Calculated properties

Q: What does HSE06 give for Hf2Nb3CrN6 (space group P3m1)?
A: The density of states N(E) averaged over approximately E$_{F}$ ± 0.4 eV is 0.289 states/eV per atom, the spin polarization ratio near the Fermi energy is -11.87 % and the maximum site-projected spin moment is 2.418 Bohr magnetons.

Task: estimate the PBEsol+DMFT result for Mn3Al2B2 (space group Cmmm).
Answer: largest persistent d-electron local moment in the paramagnet 1.691 Bohr magnetons and maximum instantaneous local moment of a d shell 2.385 Bohr magnetons

Task: estimate the r2SCAN result for PtAuF$_{6}$ (space group P$\bar{1}$).
Answer: G 12.0 GPa, Young's modulus E 32.5 GPa, transverse contraction ratio 0.35, density ρ 7.55 g cm⁻³, bulk modulus −V(∂P/∂V) 33.6 GPa and universal anisotropy index A^U 7.0

Task: estimate the r2SCAN result for CaBi$_{6}$O$_{4}$(PO$_{4}$)$_{4}$ (space group P$\bar{1}$).
Answer: vibrational Helmholtz free energy at 50 K 75 meV per atom, vibrational Helmholtz free energy at 100 K 72 meV per atom, vibrational Helmholtz free energy at 200 K 61 meV per atom, vibrational Helmholtz free energy at 298 K 42 meV per atom, vibrational Helmholtz free energy at 600 K -51 meV per atom and vibrational Helmholtz free energy at 1000 K -227 meV per atom

Task: estimate the LDA result for double perovskite Ba$_{2}$YSbO$_{6}$ (space group Fm$\bar{3}$m).
Answer: formation energy -3.1 eV atom⁻¹

Q: What does r2SCAN+SOC give for BaRh$_{3}$Sn$_{2}$ (space group P6/mmm) ((11$\bar{2}$0) plane strained biaxially by -2%)?
A: The mean atomic volume is 21 Å^3/atom.

Task: estimate the r2SCAN result for nordenskiöldine (CaSn(BO$_{3}$)$_{2}$).
Answer: CBM effective mass 0.72 m_e

Q: What does r2SCAN+rVV10 give for melt-quenched amorphous Si$_{0.42}$Al$_{0.4}$Zr$_{0.18}$O$_{x}$ (remark: a learned potential made the glass; this method failed its lab check; its conductivities tend to be low)?
A: The harmonic (Allen-Feldman) thermal conductivity at 100 K is 0.416 W m⁻¹ K⁻¹, the harmonic (Allen-Feldman) thermal conductivity at 150 K is 0.594 W m⁻¹ K⁻¹, the harmonic (Allen-Feldman) thermal conductivity at 200 K is 0.722 W m⁻¹ K⁻¹, the harmonic (Allen-Feldman) thermal conductivity at 250 K is 0.816 W m⁻¹ K⁻¹, the harmonic (Allen-Feldman) thermal conductivity at 400 K is 0.979 W m⁻¹ K⁻¹ and the harmonic (Allen-Feldman) thermal conductivity at 500 K is 1.03 W m⁻¹ K⁻¹.

Task: estimate the r2SCAN+rVV10 result for a rhombohedral GeTe (11$\bar{2}$0)/orthorhombic YF$_{3}$ (010) stack.
Answer: work of separation 0.22 J/m^2, shortest nearest-neighbour distance across the interface 2.89 Å and dipole potential step across the interface 0.10 eV

Task: estimate the r2SCAN+rVV10 result for Fm-3m TaC(100) on P4/mmm TlAlF4(001) (remark: this method failed a lab check: work of separation).
Answer: work of separation 0.342 J/m^2

Task: estimate the r2SCAN+rVV10 result for the Ru (0001)/1L-PtSe$_{2}$ contact.
Answer: unrelaxed interfacial cleavage energy 1.87 J/m^2, height of the monolayer above the substrate surface 2.29 Å, contact work function 5.14 eV and vacuum-level shift ΔE$_{vac}$ upon sheet adsorption -0.0765 eV

Task: estimate the PBEsol+SOC result for FrCsAgInCl$_{6}$ (space group F$\bar{4}$3m).
Answer: formation energy -1.4 eV atom⁻¹

Q: What does r2SCAN with HSE06 band edges give for a substitutional F impurity at the O site (FO) in GeSiO$_{4}$ (space group P3$_{1}$21) (6c (0.13, 0.72, 0.79))?
A: The (0/+) level relative to the valence band maximum is 4.27 eV, the (0/+) level's depth below the conduction band minimum is 2.24 eV, the (-/0) level relative to the valence band maximum is 4.51 eV and the (-/0) level's depth below the conduction band minimum is 1.99 eV.

Task: estimate the r2SCAN result for the (100) face of LuCo$_{2}$Ge$_{2}$ (space group I4/mmm) (thickness t = 5.8 Å).
Answer: E$_{surf}$ 2.1 J/m^2

Task: estimate the r2SCAN+U result for Cr$_{3}$(PO$_{4}$)$_{2}$ (space group P2$_{1}$/c).
Answer: RMS atomic displacement (O, a axis, 298 K) 0.092 Å, square root of the b-axis mean-square displacement of O at 298 K 0.082 Å and root mean square atomic displacement (O, ∥ c, 298 K) 0.091 Å

Q: What does r2SCAN give for Cs$_{3}$PrN$_{2}$ (space group Ibam) (remark: 4f moments left out)?
A: The net magnetization is 0.0 Bohr magnetons per atom.

Q: What does HSE06 give for a complex of a substitutional Se impurity at the S site and a missing Mo atom (SeS–VMo) in molybdenite (MoS$_{2}$) (space group P6$_{3}$/mmc) (remark: shallow levels aren't counted)?
A: The maximum stable charge is 0 e.

Q: What does r2SCAN give for Sr$_{2}$Pt$_{3}$InAl$_{4}$ (space group P$\bar{4}$m2)?
A: The spectral width of the indefinite-permittivity range is 0.00 eV and the average interband ε₂ between 800 and 2500 nm is 33.

Task: estimate the r2SCAN result for Hf$_{4}$SnAsN$_{2}$ (space group P$\bar{6}$m2).
Answer: real part of the relative permittivity at 633 nm 0.37 and imaginary part of the dielectric constant at a wavelength of 633 nm 21

Q: What does r2SCAN give for Zr5Si2Bi (space group I4/mcm)?
A: The EFG V$_{zz}$ (Si) is 2.77 ×10²¹ V/m², the silicon electric field gradient (EFG) asymmetry parameter is 0.26, the EFG V$_{zz}$ (Bi) is 16.4 ×10²¹ V/m², the bismuth electric field gradient (EFG) asymmetry parameter is 0.00, the absolute value of the nuclear quadrupole coupling constant of bismuth is 167 MHz and the highest ν$_{NQR}$(Bi) is 27.8 MHz.

Task: estimate the r2SCAN result for Ga 2p in In$_{3}$GaO$_{6}$ (space group Ia$\bar{3}$) (reference: gallium, in space group 64).
Answer: binding energy relative to the valence band maximum 1115.41 eV, core-level shift -0.99 eV, initial-state contribution to the binding energy shift -3.03 eV and final-state part of the XPS binding energy shift 2.04 eV

Task: estimate the G0W0+BSE result for SO$_{3}$ (space group P2$_{1}$/c) ((010) plane strained biaxially by +1%).
Answer: electron–hole binding energy of the lowest direct excitonic state 2.370 eV, energy of the lowest optically active exciton 7.879 eV and n(589 nm) with excitonic effects 1.590

Task: estimate the r2SCAN+rVV10 result for a marcasite-type CuSe$_{2}$ (010)/rhombohedral Bi (01$\bar{1}$2) stack.
Answer: work of separation 0.488 J/m^2, shortest nearest-neighbour distance across the interface 3.06 Å and contact potential difference Φ(CuSe$_{2}$) − Φ(Bi) 1.07 eV

Q: What does LDA give for a two-dimensional crystal of CdI$_{2}$ (space group P$\bar{3}$m1) (thickness of 2 layers)?
A: The cleaving energy is 0.1 J/m^2.